Calculated properties

## CoCu (P6̄m2, no. 187)
SevenNet-l3i5 (machine-learned potential) results
unit-cell volume: 22.85 Å³
number of atoms in the cell: 2

## Co₃PtNi₂ (I4₁/amd, no. 141)
r²SCAN results
unit-cell volume (24 atoms): 277.8 Å³

## Sn₂GeSe₄ (C2/m, no. 12)
GGA-PBEsol results
unit-cell volume (Z = 2): 354.6 Å³
volume per atom: 25.33 Å³

## Ca₃Fe₂Si₃O₁₂ (Ia3̄d, no. 230)
r2SCAN+U results
unit-cell volume (Z = 8): 1758 Å³
volume per atom: 10.99 Å³

## FeMn₂CSn (P4/mmm, no. 123)
revTPSS results
unit-cell volume: 56.66 Å³
number of atoms in the cell: 5

## Mg2WPt3 (P4/mmm)
r²SCAN results
unit-cell volume: 92.57 Å³
number of formula units Z: 1

## InAlN₂ (Pmc2₁, no. 26)
MACE-MPA-0 (machine-learned potential) results
unit-cell volume: 104.2 Å³
number of formula units Z: 2
volume per atom: 13.03 Å³

## NiAl3O6 (R3)
r²SCAN results
unit-cell volume (hexagonal axes, 30 atoms): 259.8 Å³

## NaFeF₄ (P2₁2₁2, no. 18)
r2SCAN+U results
unit-cell volume (Z = 2): 150.1 Å³

## orthorhombic GdFeO₃
rev-vdW-DF2 results
unit-cell volume: 229.2 Å³
number of formula units Z: 4
volume per atom: 11.46 Å³

## CsKZn2P2 (P-3m1)
r²SCAN results
unit-cell volume: 157.2 Å³
number of atoms in the cell: 6

## Co₃PtN (Pm3̄m, no. 221)
MACE-MPA-0 (machine-learned potential) results
unit-cell volume (Z = 1): 53.22 Å³